Calculated properties

We ran PBEsol on monoclinic BaAl2HfO6 (barium aluminum hafnium oxide) (P21/m, monoclinic) and found that its unit cell volume (Z = 2) is 273.7 Å³.
We ran PET-OMat-S (machine-learned potential) on TiTa3Zr2N6 (R32) and found that its unit cell volume (hexagonal axes, Z = 3) is 395.3 Å³.
When chalcopyrite AlCuS2 is calculated with PBEsol, the unit cell volume (Z = 4) is 288.8 Å³.
When Ti2Cr2AlC3 (P63/mmc) is calculated with r2SCAN, the unit cell volume is 176.0 Å³, the number of formula units Z is 2 and the volume per atom is 11.00 Å³.